compound  space group  case  functional  defect's formation energy in mid-gap, under the growth that favours it [eV]
chalcopyrite copper gallium sulfide  I4̄2d, tetragonal  Ni_Cu  the study of a defect (r²SCAN, against HSE06's band edges)  0.30
CaIrO3-type magnesium metagermanate  -  Cu_Mg  the study of a defect (r²SCAN, against HSE06's band edges)  0.48